compound  symmetry  case  theory  remark  magnetic moment [μB/atom]
KNaS4  I-42d, #122  -  r2SCAN+rVV10  -  0.00
Ge3SbTe2  P3m1, #156  -  r²SCAN  -  0.00
Pt2CoNi9  P4/mmm  -  TM  -  0.71
Gd2O5Ru  C2, #5  -  r²SCAN  -  0.00
IrMnNbRu(110) surface  F-43m, #216  film 4.4 angstroms in thickness  r²SCAN  -  1.07
HgOTl2  R3m, #160  -  vdW-DF-cx  -  0.00
Ca2VO4  Fd-3m  -  HSE  the magnetic order is undecided  0.00
LaS3Zr  Pnma, #62  -  r²SCAN  -  0.00